{"formula": "VTaCa₂O₆", "sg": "P2₁/c, monoclinic", "xc": "r2SCAN+U", "nearest neighbours (Ta–O) [Å]": 1.97, "nearest neighbours (V–O) [Å]": 1.99, "nearest neighbours (Ca–O) [Å]": 2.35}